Calculated properties

Cu$_{2}$GaBTe$_{2}$Se$_{2}$ (C2) by r2SCANh (remark: doubtful: it includes the strain energy of another functional's geometry) → energy of mixing ΔE$_{mix}$ (reference states: Cu$_{2}$GaBSe$_{4}$ and Cu$_{2}$GaBTe$_{4}$, both in space group I$\bar{4}$) 26.06 meV per atom